First-principles data

When NbCoNiZn in F-43m is calculated with r2SCAN meta-GGA, the interband part of Im ε(ω) at a photon energy of 0.5 eV is 16, the interband part of Im ε(ω) at a photon energy of 0.75 eV is 21, the interband part of Im ε(ω) at a photon energy of 1 eV is 20, the interband part of Im ε(ω) at a photon energy of 1.25 eV is 22, the interband part of Im ε(ω) at a photon energy of 1.5 eV is 29 and the interband part of Im ε(ω) at a photon energy of 2 eV is 33. We ran r2SCAN meta-GGA on tetragonal CoPd2Pt intermetallic in P4mm and found that its interband part of Im ε(ω) at a photon energy of 0.5 eV is 83, its interband part of Im ε(ω) at a photon energy of 0.75 eV is 58, its interband part of Im ε(ω) at a photon energy of 1 eV is 48, its interband part of Im ε(ω) at a photon energy of 1.25 eV is 43, its interband part of Im ε(ω) at a photon energy of 1.5 eV is 32 and its interband part of Im ε(ω) at a photon energy of 2 eV is 21. We ran r²SCAN+U on tetragonal CaNiO3 (calcium nickel oxide) in I4/mcm and found that its interband part of Im ε(ω) at a photon energy of 3 eV is 4.9 and its interband part of Im ε(ω) at a photon energy of 5 eV is 2.0. When CaRh3Ge7 in R-3c is calculated with r2SCAN meta-GGA, the interband part of Im ε(ω) at a photon energy of 0.5 eV is 39, the interband part of Im ε(ω) at a photon energy of 0.75 eV is 24, the interband part of Im ε(ω) at a photon energy of 1 eV is 35, the interband part of Im ε(ω) at a photon energy of 1.25 eV is 26, the interband part of Im ε(ω) at a photon energy of 1.5 eV is 26 and the interband part of Im ε(ω) at a photon energy of 2 eV is 23.